Compound	Symmetry	Functional	Cell volume (14 atoms) [Å³]
monoclinic CsAgF₅	P2₁, no. 4	r²SCAN	255.6